Computed values

With r2SCAN, we obtain for Zn4HfBa (space group P6/mmm) a bare intraband plasma frequency ħω_p of 3.60 eV, a minimum unscreened plasma energy over polarizations of 1.83 eV, an energy of the lowest-lying plasmon of 11.41 eV, a solar absorptance at zero transmittance of 46 %, a light transmittance τ_v of a 10 nm layer of 28 % and a width of the hyperbolic frequency range of 0.00 eV. Calculations on Cu3NaF6 (space group Cmmm) with r2SCAN+U yield a bare intraband plasma frequency ħω_p of 1.15 eV, a minimum unscreened plasma energy over polarizations of 0.90 eV, an energy of the lowest-lying plasmon of 1.03 eV, an optical transparency window width ΔE above the plasmon of 4.46 eV, a solar absorptance at zero transmittance of 90 % and a light transmittance τ_v of a 10 nm layer of 93 %. With r2SCAN, we obtain for Zn2Pt3Sc2 (space group C2/m) a bare intraband plasma frequency ħω_p of 4.36 eV, a minimum unscreened plasma energy over polarizations of 3.66 eV, an energy of the lowest-lying plasmon of 11.67 eV, a plasmonic figure of merit −ε′/ε″ at 633 nm of 0.18, a solar absorptance at zero transmittance of 43 % and a light transmittance τ_v of a 10 nm layer of 29 %. Calculations on CrWB (space group Pnma) with r2SCAN yield a bare intraband plasma frequency ħω_p of 4.46 eV, a minimum unscreened plasma energy over polarizations of 4.02 eV, a solar absorptance at zero transmittance of 39 %, a light transmittance τ_v of a 10 nm layer of 21 %, a width of the hyperbolic frequency range of 0.00 eV and a mean interband ε″ (800–2500 nm) of 51. Calculations on ZrLa3P5 (space group P6_3/mcm) with r2SCAN yield a bare intraband plasma frequency ħω_p of 3.34 eV, a minimum unscreened plasma energy over polarizations of 1.89 eV, an energy of the lowest-lying plasmon of 15.42 eV, a solar absorptance at zero transmittance of 56 %, a light transmittance τ_v of a 10 nm layer of 30 % and a width of the hyperbolic frequency range of 0.15 eV. With r2SCAN, we obtain for Al4InPt3Sr2 (space group P-4m2) a bare intraband plasma frequency ħω_p of 4.79 eV, a minimum unscreened plasma energy over polarizations of 2.97 eV, an energy of the lowest-lying plasmon of 13.78 eV, a plasmonic figure of merit −ε′/ε″ at 633 nm of 0.66, a solar absorptance at zero transmittance of 33 % and a light transmittance τ_v of a 10 nm layer of 31 %. Calculations on Pt5SrGe2 (space group Immm) with r2SCAN yield a bare intraband plasma frequency ħω_p of 3.93 eV, a minimum unscreened plasma energy over polarizations of 3.22 eV, an energy of the lowest-lying plasmon of 14.63 eV, a plasmonic figure of merit −ε′/ε″ at 633 nm of 0.05, a solar absorptance at zero transmittance of 41 % and a light transmittance τ_v of a 10 nm layer of 22 %. Calculations on Ti5Zn4Ga (space group P4/mmm) with r2SCAN yield a bare intraband plasma frequency ħω_p of 4.30 eV, a minimum unscreened plasma energy over polarizations of 2.95 eV, an energy of the lowest-lying plasmon of 15.12 eV, a solar absorptance at zero transmittance of 44 %, a light transmittance τ_v of a 10 nm layer of 27 % and a width of the hyperbolic frequency range of 0.00 eV. Calculations on InCuZr (space group P6_3mc) with r2SCAN yield a bare intraband plasma frequency ħω_p of 2.24 eV, a minimum unscreened plasma energy over polarizations of 1.80 eV, an energy of the lowest-lying plasmon of 13.15 eV, a solar absorptance at zero transmittance of 48 %, a light transmittance τ_v of a 10 nm layer of 24 % and a width of the hyperbolic frequency range of 0.00 eV. Calculations on Ca2Mg3Au2In (space group Cm) with r2SCAN yield a bare intraband plasma frequency ħω_p of 4.41 eV, a minimum unscreened plasma energy over polarizations of 3.51 eV, an energy of the lowest-lying plasmon of 10.40 eV, a plasmonic figure of merit −ε′/ε″ at 633 nm of 0.36, a solar absorptance at zero transmittance of 32 % and a light transmittance τ_v of a 10 nm layer of 27 %. With r2SCAN, we obtain for Au2Mg5 (space group Ibam) a bare intraband plasma frequency ħω_p of 6.63 eV, a minimum unscreened plasma energy over polarizations of 6.37 eV, an energy of the lowest-lying plasmon of 9.80 eV, a plasmonic figure of merit −ε′/ε″ at 633 nm of 0.93, a solar absorptance at zero transmittance of 20 % and a light transmittance τ_v of a 10 nm layer of 23 %. With r2SCAN, we obtain for Sn2IrBa (space group Cmcm) a bare intraband plasma frequency ħω_p of 3.95 eV, a minimum unscreened plasma energy over polarizations of 2.82 eV, an energy of the lowest-lying plasmon of 12.09 eV, a solar absorptance at zero transmittance of 50 %, a light transmittance τ_v of a 10 nm layer of 38 % and a width of the hyperbolic frequency range of 0.00 eV. With r2SCAN+rVV10, we obtain for CdBiSb (space group C2) a bare intraband plasma frequency ħω_p of 1.74 eV, a minimum unscreened plasma energy over polarizations of 0.84 eV, an energy of the lowest-lying plasmon of 12.14 eV, a plasmonic figure of merit −ε′/ε″ at 633 nm of 0.10, a solar absorptance at zero transmittance of 34 % and a light transmittance τ_v of a 10 nm layer of 12 %. With r2SCAN, we obtain for CoFe3 (space group R-3m) a bare intraband plasma frequency ħω_p of 6.35 eV, a minimum unscreened plasma energy over polarizations of 6.24 eV, an energy of the lowest-lying plasmon of 7.05 eV, a plasmonic figure of merit −ε′/ε″ at 633 nm of 0.04, a solar absorptance at zero transmittance of 37 % and a light transmittance τ_v of a 10 nm layer of 23 %. Calculations on TiZrCSe (space group P-6m2) with r2SCAN yield a bare intraband plasma frequency ħω_p of 2.61 eV, a minimum unscreened plasma energy over polarizations of 2.02 eV, an energy of the lowest-lying plasmon of 8.57 eV, a solar absorptance at zero transmittance of 49 %, a light transmittance τ_v of a 10 nm layer of 40 % and a width of the hyperbolic frequency range of 0.00 eV. With r2SCAN, we obtain for Zn3MgY (space group Cmcm) a bare intraband plasma frequency ħω_p of 4.49 eV, a minimum unscreened plasma energy over polarizations of 2.41 eV, an energy of the lowest-lying plasmon of 12.74 eV, a plasmonic figure of merit −ε′/ε″ at 633 nm of 0.66, a solar absorptance at zero transmittance of 32 % and a light transmittance τ_v of a 10 nm layer of 30 %. With r2SCAN, we obtain for AlGa8 (space group P-1) a bare intraband plasma frequency ħω_p of 9.20 eV, a minimum unscreened plasma energy over polarizations of 8.42 eV, an energy of the lowest-lying plasmon of 13.88 eV, a plasmonic figure of merit −ε′/ε″ at 633 nm of 1.2, a solar absorptance at zero transmittance of 13 % and a light transmittance τ_v of a 10 nm layer of 8 %. With r2SCAN, we obtain for IrP4 (space group P2_1/c) a bare intraband plasma frequency ħω_p of 3.62 eV, a minimum unscreened plasma energy over polarizations of 1.49 eV, a solar absorptance at zero transmittance of 60 %, a light transmittance τ_v of a 10 nm layer of 48 %, a width of the hyperbolic frequency range of 0.10 eV and a mean interband ε″ (800–2500 nm) of 11. With r2SCAN, we obtain for Ir8Ca4As7 (space group P2_1/m) a bare intraband plasma frequency ħω_p of 2.12 eV, a minimum unscreened plasma energy over polarizations of 1.29 eV, an energy of the lowest-lying plasmon of 19.11 eV, a solar absorptance at zero transmittance of 51 %, a light transmittance τ_v of a 10 nm layer of 28 % and a width of the hyperbolic frequency range of 0.00 eV. Calculations on FeBON (space group P4/nmm) with r2SCAN yield a bare intraband plasma frequency ħω_p of 1.54 eV, a minimum unscreened plasma energy over polarizations of 0.36 eV, an energy of the lowest-lying plasmon of 5.15 eV, a solar absorptance at zero transmittance of 66 %, a light transmittance τ_v of a 10 nm layer of 58 % and a width of the hyperbolic frequency range of 0.00 eV. With r2SCAN, we obtain for Pd5Y4Sr (space group P4/mmm) a bare intraband plasma frequency ħω_p of 5.08 eV, a minimum unscreened plasma energy over polarizations of 3.96 eV, an energy of the lowest-lying plasmon of 10.96 eV, a plasmonic figure of merit −ε′/ε″ at 633 nm of 0.69, a solar absorptance at zero transmittance of 40 % and a light transmittance τ_v of a 10 nm layer of 48 %. Calculations on Au4Si (space group C2221) with r2SCAN yield a bare intraband plasma frequency ħω_p of 2.85 eV, a minimum unscreened plasma energy over polarizations of 2.53 eV, a plasmonic figure of merit −ε′/ε″ at 633 nm of 0.25, a solar absorptance at zero transmittance of 38 %, a light transmittance τ_v of a 10 nm layer of 18 % and a width of the hyperbolic frequency range of 0.00 eV. With r2SCAN, we obtain for Au2Pd6Ti (space group C2/m) a bare intraband plasma frequency ħω_p of 3.55 eV, a minimum unscreened plasma energy over polarizations of 2.94 eV, a plasmonic figure of merit −ε′/ε″ at 633 nm of 0.28, a solar absorptance at zero transmittance of 33 %, a light transmittance τ_v of a 10 nm layer of 16 % and a width of the hyperbolic frequency range of 0.00 eV. Calculations on Mg8RhBi2 (space group C2/m) with r2SCAN yield a bare intraband plasma frequency ħω_p of 3.72 eV, a minimum unscreened plasma energy over polarizations of 3.41 eV, an energy of the lowest-lying plasmon of 12.01 eV, a solar absorptance at zero transmittance of 42 %, a light transmittance τ_v of a 10 nm layer of 20 % and a width of the hyperbolic frequency range of 0.00 eV.